Computed values

monoclinic AsBePSn (space group Cc) was studied in r2SCAN, where its powder SHG coefficient equals 31.6 pm/V, its largest second-harmonic generation d coefficient for all-parallel polarisations equals 52.1 pm/V and its Miller coefficient equals 0.035 pm/V.
orthorhombic CuInLa₂Se₅ (space group Pnma) was studied in r2SCAN, where its electric field gradient Vzz at Cu equals 2.25 ×10²¹ V/m², its Cu quadrupolar asymmetry parameter ηQ equals 0.58, its magnitude of e²qQ/h at the Cu site equals 12.0 MHz, its highest Cu NQR frequency equals 6.32 MHz, its electric field gradient Vzz at In equals 3.29 ×10²¹ V/m² and its In quadrupolar asymmetry parameter ηQ equals 0.22.
Within r2SCAN, orthorhombic BaCa (space group Pmma) is found to have a ΔEf of -0.02 eV per atom.
Within Stillinger-Weber (force field), Cd6SSe4Te (space group P3m1) is found to have a lowest optical-branch frequency at the BZ center (negative for an imaginary mode) of 32.70 cm-1.